DFT results

* kesterite-type Cu2ZnSnS4, Sn_Zn: HSE (remark: further charges may be stable) transition level above valence band (+2/+1) 0.59 eV, transition level below conduction band (+2/+1) 0.72 eV, transition level above valence band (+1/0) 0.79 eV, transition level below conduction band (+1/0) 0.52 eV
* strontium calcium bismuth nitride (SrCa2BiN) [P4/mmm], La_Ca: HSE transition level above valence band (+1/0) 0.83 eV, transition level below conduction band (+1/0) 0.00 eV
* Ag2VO2(AsO4) [P-1], Ni_V: HSE transition level above valence band (-1/-2) 1.59 eV, transition level below conduction band (-1/-2) 1.32 eV, transition level above valence band (-2/-3) 1.65 eV, transition level below conduction band (-2/-3) 1.26 eV
* Ruddlesden-Popper Ba2SnO4 [I4/mmm], Al on Sn's site: HSE transition level above valence band (0/-1) 1.06 eV, transition level below conduction band (0/-1) 3.31 eV
* palladium fluoride (PdF4) [Fdd2], S_F, 16b site (0.11, 0.09, 0.78): HSE transition level above valence band (+1/0) 1.57 eV, transition level below conduction band (+1/0) 1.41 eV, transition level above valence band (0/-1) 2.72 eV, transition level below conduction band (0/-1) 0.26 eV
* bismuth magnesium vanadium oxide (BiMgVO5) [P2_1/c], Mo_V: r2SCAN with HSE06 band edges (remark: further charges may be stable) transition level above valence band (+1/0) 3.19 eV, transition level below conduction band (+1/0) 1.20 eV
* α-quartz SiO2 [P3_221], S_O–Mg_Si complex: HSE transition level above valence band (+2/0) 2.61 eV, transition level below conduction band (+2/0) 5.17 eV, transition level above valence band (0/-1) 4.04 eV, transition level below conduction band (0/-1) 3.75 eV, transition level above valence band (-1/-2) 4.42 eV, transition level below conduction band (-1/-2) 3.36 eV
* zinc selenide (ZnSe), V_Se–N_Se complex: r²SCAN transition level above valence band (+1/-1) 1.32 eV